formula & symmetry & functional & result \\
\hline
Ni₂CuAl & Fm3̄m & MACE-MPA-0 (machine-learned potential) & conventional cell volume 186.3 Å³; number of atoms in the cell 16 \\
Ti₂CuZn & Cmmm & DFT-r2SCAN & conventional cell volume (Z = 2) 119.5 Å³ \\
titanium digermanide & Immm & DFT-PBEsol & conventional cell volume 94.05 Å³; number of atoms in the cell 6 \\
CaPtAs & P6̄m2 & PET-MAD-S 1.6 (machine-learned potential) & conventional cell volume (Z = 1) 64.41 Å³ \\
Cs₂ScAlF₄Cl₄ & I4/mmm & DFT-r2SCAN & conventional cell volume (24 atoms) 538.5 Å³; volume per atom 22.44 Å³ \\
SrBi₂Se₄ & R3̄m & r2SCAN+rVV10 & conventional cell volume (hexagonal axes, Z = 3) 619.7 Å³; volume per atom 29.51 Å³ \\
CaLa₂O₄ & Fd3̄m & r2SCAN+D3(BJ) & conventional cell volume (Z = 8) 1033 Å³ \\
Cs₃Mo₂O₈ & C2/c & r2SCAN+U & conventional cell volume 1152 Å³; number of atoms in the cell 52 \\
pentalithium aluminate & P2/m & WC & conventional cell volume (Z = 1) 79.54 Å³ \\
Mg6CdZnSe8 & P4/mmm & DFT-HSE06 & conventional cell volume 329.9 Å³; number of atoms in the cell 16; volume per atom 20.62 Å³ \\
NbNi & P4/nmm & DFT-HSE06 & conventional cell volume 57.06 Å³; number of atoms in the cell 4; volume per atom 14.26 Å³ \\
Mg₅P₂Te₂ & P3̄m1 & r2SCAN+rVV10 & conventional cell volume 200.2 Å³; number of formula units Z 1 \\